Task: estimate the r²SCAN+rVV10 result for an YAg(100)/In₂S₃(001) stack.
Answer: shortest film–substrate distance 2.64 Å and potential step due to the interface dipole -1.27 eV